Calculations on intermetallic ScVSn [P4/nmm] with r2SCAN (remark: The state that began with all its spins parallel has moments of quite other sizes, and lies 174 meV per spin above this order in r2SCAN, which is far less than in the model. So its spins don't follow the model, and none of these values can be relied on) yield a Neel temperature of 710 K, a mean field temperature of 1260 K, a Curie Weiss temperature of -2140 K, a magnon bandwidth of 317 meV, a fastest magnon speed of 130 km/s and a slowest magnon speed of 99 km/s.
Calculations on CoNiSi4 (cobalt nickel silicide) [R-3m] with r2SCAN yield a volume of 12.7 Å³ per atom.
Calculations on CaY2O4 (calcium yttrium oxide) [Pnma] with r2SCAN yield a rms displacement at 298 K (Ca, a) of 0.091 Å, a rms displacement at 298 K (Ca, b) of 0.098 Å, a rms displacement at 298 K (Ca, c) of 0.089 Å, a rms displacement at 298 K (Y, a) of 0.071 Å, a rms displacement at 298 K (Y, b) of 0.059 Å and a rms displacement at 298 K (Y, c) of 0.068 Å.
With r²SCAN+U+rVV10, we obtain for TlMgMnCl5 (thallium magnesium manganese chloride) [C2/c] a sizes of spin moments (with spin-orbit coupling, Mn) of 4.34 μB.
With r2SCAN, we obtain for Cd3PbS3Se [P4/mmm] (on the lattice of Cd3HgS3Se) a reflectance at 589 nm of 34.18 %, a refractive index at 589 nm of 3.729, a refractive index at 193 nm of 1.439 and an extinction coefficient at 193 nm of 1.889.
With the Bethe-Salpeter equation for an X-ray absorption spectrum (on r²SCAN's bands), we obtain for Cu(CO)(N2)(BF4) [Cm] a cross-section at the first peak of the O K edge by the Bethe-Salpeter equation of 7.21 Mb.
With r²SCAN+rVV10, we obtain for Ca4Sb2S [I-42d] a volume of 27.9 Å³ per atom.
Calculations on NaTl2SbO6 [R3] with r2SCAN yield a hole mass (in the ab plane) of 4.7 m_e and a hole mass (along c) of 9.1 m_e.